Calculated properties

Crystal; Symmetry; Theory; Result
tricopper silicide (Cu3Si); No. 47; DFT-r2SCAN; "volume of the conventional unit cell 47.04 Å³; number of atoms in the cell 4"
dimolybdenum trioxide (Mo2O3); No. 167; r2SCAN+U; "conventional cell volume (hexagonal axes) 361.2 Å³; number of formula units Z 6"
Ni2Cu2Al; No. 139; DFT-r2SCAN; unit cell volume (Z = 2) 113.1 Å³
calcia (CaO); No. 194; DFT-HSE06; "unit cell volume 110.5 Å³; number of formula units Z 4; volume per atom 13.81 Å³"
YPt2In; Fm-3m; DFT-r2SCAN; "unit-cell volume (16 atoms) 309.7 Å³; volume per atom 19.36 Å³"
In2Al5P3As4; No. 160; DFT-r2SCAN; "volume of the unit cell (hexagonal axes) 978.2 Å³; number of atoms in the cell 42"
RhZn; Pm-3m; DFT-PBEsol; volume of the conventional unit cell (Z = 1) 26.27 Å³
Gd3In5O12; Ia-3d; DFT-PBEsol; cell volume (160 atoms) 2219 Å³
MgCd3Po4; No. 215; DFT-PBEsol; "unit-cell volume 297.6 Å³; number of atoms in the cell 8; volume per atom 37.20 Å³"
PdNi3; No. 47; MEAM (force field); volume of the unit cell (4 atoms) 48.20 Å³
Ti5CN4; No. 12; MACE-MPA-0 (machine-learned potential); "unit cell volume 192.4 Å³; number of atoms in the cell 20"
La3YTe6; No. 14; r2SCAN+rVV10; "unit cell volume 716.0 Å³; number of formula units Z 2"
CaCoTc2O6; Pmc21; r2SCAN+U; cell volume V (Z = 2) 219.2 Å³
Ca9Ge3N2; No. 164; DFT-r2SCAN; "unit cell volume 333.8 Å³; number of formula units Z 1; volume per atom 23.84 Å³"
YI3; P-31m; rev-vdW-DF2; conventional cell volume (Z = 2) 338.4 Å³
fluorite-type titanium(II) hydride; -; DFT-r2SCAN; volume of the unit cell (Z = 4) 85.46 Å³
MgZnO2; No. 156; DFT-PBEsol; "conventional cell volume 142.6 Å³; number of formula units Z 3"
rock-salt CsF; Fm-3m; optB88-vdW; "unit-cell volume 215.2 Å³; number of atoms in the cell 8"
Cs2Cu(SeO4)2; P-1; DFT-r2SCAN; unit cell volume (Z = 1) 275.2 Å³
Hf2ZrNb2N5; No. 160; PET-OMAD-S (machine-learned potential); "unit cell volume (hexagonal axes) 333.2 Å³; number of formula units Z 3"
Ba5Sn; No. 123; PET-OMat-S (machine-learned potential); cell volume V (6 atoms) 335.2 Å³
Mn2Zr3Se8; C2/m; r2SCAN+rVV10; unit cell volume (26 atoms) 631.8 Å³
η-AuSn4; No. 68; DFT-PBEsol; conventional cell volume (20 atoms) 494.7 Å³
Sb3GaS4Te2; No. 8; vdW-DF-C09; "unit-cell volume 501.4 Å³; number of atoms in the cell 20"
LiAg2; No. 164; DFT-PBE; "cell volume (3 atoms) 50.97 Å³; volume per atom 16.99 Å³"
WSSe; No. 160; optB88-vdW; "unit-cell volume (hexagonal axes, Z = 3) 178.4 Å³; volume per atom 19.82 Å³"
V6PdGa; No. 200; DFT-PBEsol; "cell volume 107.2 Å³; number of formula units Z 1; volume per atom 13.40 Å³"
In2ScAlO6; Cm; DFT-PBE; "unit cell volume 244.1 Å³; number of formula units Z 2"
Mn3Co; No. 123; DFT-r2SCAN; "volume of the conventional unit cell 51.68 Å³; number of atoms in the cell 4"
TmAgPb; No. 189; DFT-r2SCAN; "unit-cell volume 214.7 Å³; number of atoms in the cell 9"
FeIn4; No. 229; DFT-r2SCAN; "conventional cell volume 225.1 Å³; number of atoms in the cell 10"
lithium nickel dioxide (LiNiO2); No. 13; DFT-r2SCAN; "volume of the conventional unit cell 133.3 Å³; number of atoms in the cell 16"